At the HSE06 level, zirconium germanate (I4₁/amd, tetragonal) (+0.5% (001) biaxial strain) shows a calculated bandgap of 6.3 eV. At the DD-RSH-CAM level, lithium orthoborate (P2₁/c, monoclinic) shows a calculated bandgap of 10.1 eV. At the DD-PBE0 level, CsRb3P2Cl10 (Pmm2) shows a calculated bandgap of 5.3 eV. At the M08-SO level, Rb₂AgTlF₆ (C2/m, monoclinic) (ε_[100] = +2%, uniaxial) shows a calculated bandgap of 5.9 eV.